{"formula": "CsCuPS4", "sg": "I4/mcm, no. 140", "xc": "hybrid DFT (HSE06)", "calculated band gap [eV]": 1.97}
{"formula": "intermetallic La3Ag4Au4", "sg": "Immm, no. 71", "xc": "DFT (r2SCAN)", "width of hyperbolic range [eV]": 0.00, "mean interband ε2 from 800 to 2500 nm": 41}
{"formula": "intermetallic Ta8Ru", "sg": "I4/mmm, no. 139", "xc": "DFT (r2SCAN)", "shear modulus [GPa]": 64.3, "Young's modulus [GPa]": 175, "Poisson ratio": 0.36, "density [g/cm³]": 16.4, "hydrostatic bulk modulus [GPa]": 216, "universal anisotropy index": 0.06}
{"formula": "CuGeIrS4", "sg": "Imma, no. 74", "case": "electron carriers", "xc": "r2SCAN + spin-orbit coupling", "remark": "The undoped crystal's own electrons and holes change the coefficient by 10 μV/K or more up to 10¹⁸ per cm³ at 900 K, and the second set's often at heavier doping and lower temperature too. Those values hang on the gap, and on giving electrons and holes the same relaxation time. r2SCAN usually makes a gap too narrow. HSE06 gives these bands a gap of 1.37 eV", "highest power factor over relaxation time (with a coefficient of at least 100 microvolt per K, 300 K) [×10¹⁰ W/(m K² s)]": 3.1, "highest power factor over relaxation time (with a coefficient of at least 100 microvolt per K, 600 K) [×10¹⁰ W/(m K² s)]": 12}
{"formula": "hafnium molybdenum oxide (Hf2MoO6)", "sg": "P-1, no. 2", "xc": "r2SCAN+U", "vibrational free energy (50 K) [meV/atom]": 70, "vibrational free energy (100 K) [meV/atom]": 68, "vibrational free energy (200 K) [meV/atom]": 61, "vibrational free energy (298 K) [meV/atom]": 46, "vibrational free energy (600 K) [meV/atom]": -35, "vibrational free energy (1000 K) [meV/atom]": -197}
{"formula": "intermetallic Mg4Ni3Cu", "sg": "P4/mmm, no. 123", "xc": "DFT (r2SCAN)", "mean Bader basin volume (Mg) [Å³]": 5.5, "mean Bader basin volume (Ni) [Å³]": 22.9, "mean Bader basin volume (Cu) [Å³]": 22.2}
{"formula": "Sr3GaN3", "sg": "P63/m", "case": "La on Sr's site", "xc": "r2SCAN with HSE06 band edges", "transition level above valence band (+1/0) [eV]": 1.41, "transition level below conduction band (+1/0) [eV]": 0.02}
{"formula": "NbPdAl", "sg": "Cmcm", "xc": "DFT (r2SCAN)", "colour CIELAB (L*)": 77, "colour CIELAB (a*)": 3, "colour CIELAB (b*)": 3, "colour CIELAB (C*)": 4}